Calculated properties

compound; symmetry; method; result
Nb2SSe3; P3m1; PBE+D3(BJ); volume of the unit cell (6 atoms) 123.7 Å³
aluminum nickel phosphide AlNiP; I4/mmm; PET-OMat-S (machine-learned potential); volume of the unit cell (Z = 4) 159.3 Å³
Cs4IrO4; C2/m; PBEsol; "volume of the unit cell 429.2 Å³; number of atoms in the cell 18"
CaPt2Ga7 intermetallic; I4/mmm; r2SCAN; volume of the unit cell (20 atoms) 365.2 Å³
Sc3GaC; Pm-3m; rev-vdW-DF2; volume of the unit cell (5 atoms) 88.44 Å³
Ag3Au4Al2 intermetallic; C2/m; r2SCAN; volume of the unit cell (Z = 2) 302.4 Å³
magnesium copper aluminum silicide Mg3CuAl3Si2; P-62m; r2SCAN; "volume of the unit cell (Z = 1) 151.3 Å³; volume per atom 16.81 Å³"
Pr3Pt2; R-3; r2SCAN; "volume of the unit cell (hexagonal axes) 1223 Å³; number of formula units Z 9"
defect chalcopyrite CdIn2Te4; -; PBE; volume of the unit cell (14 atoms) 521.8 Å³
Ni4AgCuSb2; P4/mmm; PET-OMat-S (machine-learned potential); "volume of the unit cell (Z = 1) 113.3 Å³; volume per atom 14.16 Å³"
rubidium iridium fluoride RbIrF5; C2/c; r2SCAN; "volume of the unit cell 464.0 Å³; number of formula units Z 4; volume per atom 16.57 Å³"
BaPO3; I4/mmm; PET-OMat-S (machine-learned potential); "volume of the unit cell 282.8 Å³; number of formula units Z 4"